| crystal | space group | system | theory | Seebeck coefficient α with DOS-proportional scattering at an n-type carrier density of 10²⁰ cm⁻³ and 300 K [μV/K] | S (p = 10²⁰ cm⁻³, T = 300 K, τ⁻¹ ∝ DOS) [μV/K] |
|---|---|---|---|---|---|
| rhombohedral Ag2YBiS4 (silver yttrium bismuth sulfide) | R-3m | temperature: 300, doping: 20 | scattering in proportion to the density of states in r2SCAN with spin-orbit coupling | -27 | 255 |
| hexagonal YCuTe2 (yttrium copper telluride) | P6_3mc | temperature: 300, doping: 20 | scattering in proportion to the density of states in r2SCAN with spin-orbit coupling | -122 | 44 |
| hexagonal CaAuAs (calcium gold arsenide) | P6_3/mmc | temperature: 300, doping: 20 | scattering in proportion to the density of states in r2SCAN with spin-orbit coupling | -14 | 12 |